Simulation summary

At the DFT-PBEsol level, MgFeO3 in R-3 shows a volume of the unit cell (hexagonal axes) of 284.7 Å³ and a number of atoms in the cell of 30.
According to DFT-r2SCAN, TaHfN in P4/nmm has a unit-cell volume of 86.59 Å³ and a number of atoms in the cell of 6.
At the rigid-ion Morse (force field) level, SnGeSi2O8 in Immm shows a unit cell volume of 227.5 Å³ and a number of formula units Z of 2.
At the PBE+D3 level, Pb2CGe in R3m shows a unit cell volume (hexagonal axes) of 265.1 Å³ and a number of formula units Z of 3.